Computed values

According to HSEsol, Zr3VC2P2 (P-3m1) has a cell volume (Z = 2) of 224.6 Å³.
At the HSE06 hybrid DFT level, SrRhZn (P6̄m2) shows a conventional cell volume of 69.87 Å³ and a number of atoms in the cell of 3.